| formula | space group | method | result | experiment |
|---|---|---|---|---|
| tetragonal Ba$_{2}$MgAu$_{3}$Bi$_{4}$ | No. 115 | r²SCAN+rVV10 | E$_{hull}$ 69 meV per atom; energy of cohesion 3.39 eV atom⁻¹; DOS at the Fermi level 0.15 per eV per atom; unrenormalised electronic heat capacity coefficient 3.5 mJ/(mol K²); mass per unit volume 9.89 g/cm³; formation energy E$_{f}$ calculated with spin–orbit coupling (SOC) -0.570 eV atom⁻¹ | - |
| orthorhombic HfZr$_{3}$Ga$_{2}$ | No. 42 | r2SCAN meta-GGA | E$_{hull}$ 4 meV per atom; energy of cohesion 5.36 eV atom⁻¹; DOS at the Fermi level 0.84 per eV per atom; unrenormalised electronic heat capacity coefficient 11.82 mJ/(mol K²); mass per unit volume 8.12 g/cm³; formation energy E$_{f}$ calculated with spin–orbit coupling (SOC) -0.513 eV atom⁻¹ | - |
| tetragonal ScSn$_{2}$ | No. 141 | r2SCAN meta-GGA | S$_{vib}$(50 K) 16.2 J/(mol K); S$_{vib}$(100 K) 46.8 J/(mol K); S$_{vib}$(200 K) 90.9 J/(mol K); S$_{vib}$(298 K) 119.1 J/(mol K); S$_{vib}$(600 K) 170.4 J/(mol K); S$_{vib}$(1000 K) 208.5 J/(mol K) | - |
| monoclinic Sr$_{5}$Sn$_{2}$ | No. 15 | r2SCAN meta-GGA | E$_{hull}$ 54 meV per atom; energy of cohesion 2.80 eV atom⁻¹; DOS at the Fermi level 0.30 per eV per atom; unrenormalised electronic heat capacity coefficient 4.90 mJ/(mol K²); mass per unit volume 3.78 g/cm³; formation energy E$_{f}$ calculated with spin–orbit coupling (SOC) -0.593 eV atom⁻¹ | - |
| TmFe4Ge2 | P42/mnm | r2SCAN meta-GGA | E$_{hull}$ 61 meV per atom; DOS at the Fermi level 0.49 per eV per atom; unrenormalised electronic heat capacity coefficient 8.12 mJ/(mol K²); mass per unit volume 8.55 g/cm³; net non-4f magnetic moment 9.82 μB per formula unit | - |
| Sr2PdCu | R3m | r²SCAN+rVV10 | E$_{hull}$ 22 meV per atom; energy of cohesion 3.43 eV atom⁻¹; DOS at the Fermi level 0.66 per eV per atom; unrenormalised electronic heat capacity coefficient 6.24 mJ/(mol K²); mass per unit volume 4.53 g/cm³ | - |
| 2H-molybdenum diselenide (MoSe2) | No. 194 | a learned potential, harmonic, at constant volume, on a structure that the potential relaxed and DFT didn't | harmonic heat capacity at 298 K by a learned potential 68.1 J/(mol K) | heat capacity = 70.584 J/(mol K) (298.15 K) |
| SrMoAsO2 | P4/mmm | PBEsol+DMFT | γ 5.490 mJ/(mol K²) | - |